Simulation summary

| compound | space group | method | modulus of rigidity [GPa] | tensile modulus [GPa] |
|---|---|---|---|---|
| Ba3GeO | Pnma | r2SCAN+rVV10 | 23 | 59 |
| yttrium copper germanide YCu₆Ge₂ | P4/mmm, tetragonal | r2SCAN meta-GGA | 49 | 131 |